First-principles data

formula; space group; method; result
CsHgNbCl6; P312; r2SCAN+rVV10 shifted to the HSE06 gap; "direct absorption onset at α = 10 μm⁻¹ 1.64 eV; ideal solar conversion efficiency of a 0.5 micron thick PV cell without phonon-assisted absorption 17.7 %"
Al2Cd3Si3O12; Ia-3d, cubic; r2SCAN shifted to the HSE06 gap; "direct absorption onset at α = 10 μm⁻¹ 6.33 eV; α_direct at λ = 589 nm 0.00 per μm; ideal solar conversion efficiency of a 0.5 micron thick PV cell without phonon-assisted absorption 0.0 %"